C7H4BClF3KO [P2_1/c, monoclinic] was studied in r2SCAN+rVV10, where its E_above_hull equals 260 meV per atom, its E_coh per atom equals 5.23 eV/atom and its mass density equals 1.88 g/cm3.
NiRhO4 [P2/m, monoclinic] was studied in r2SCAN+U, where its ρλ product along the least favorable axis equals 24.8 ×10⁻¹⁶ Ω m² and its spin polarization of the current equals -37 %.
Within r2SCAN meta-GGA, NiGe [P4/nmm] is found to have a Ni 3d orbital occupancy per atom of 8.9, an occupied Ni 3d band center relative to the Fermi level of -2.54 eV, a Ge 4s orbital occupancy per atom of 1.5, an occupied Ge 4s band center relative to the Fermi level of -9.34 eV, a Ge 4p orbital occupancy per atom of 2.9 and an occupied Ge 4p band center relative to the Fermi level of -4.69 eV.
ZrTiSe2Te2 [P3m1, trigonal] (+1% uniaxial strain along [11-20], other dimensions held) was studied in HSE06+D3(BJ), where its DOS within ~0.2 eV of E_F equals 0.194 states/eV per atom, its strain energy equals 0.871 meV per atom and its σ (uniaxial, tension positive) equals 1.070 GPa.
Within PET-MAD-S 1.6 (machine-learned potential), W2Ir3RhAl2 [I4mm] is found to have a cell volume per atom of 14 Å3/atom.
rutile VO2 [P42/mnm] was studied in DFT (PBEsol), where its DOS within ~0.2 eV of E_F equals 0.502 states/eV per atom, its spin polarisation in the vicinity of the Fermi level equals 82.05 % and its maximum local spin moment equals 0.860 μB.
LaAgSe2 [Pm, monoclinic] was studied in r2SCAN+rVV10 shifted to the HSE06 gap, where its calculated E_onset − E_g equals 0.91 eV, its direct-transition absorption onset at α = 10 × 10⁴ cm⁻¹ equals 2.31 eV, its α at 589 nm (direct transitions only) equals 6.3 per μm and its ideal solar cell efficiency for a 0.5 μm thick absorber with direct absorption only equals 8.4 %.
Ba2CuS3 [Immm, orthorhombic] was studied in r2SCAN+rVV10, where its daylight transmittance of a 10 nm film equals 75 %, its bandwidth of hyperbolic dispersion equals 1.24 eV and its mean imaginary dielectric constant ε₂ due to interband transitions at wavelengths of 800 to 2500 nm equals 0.19.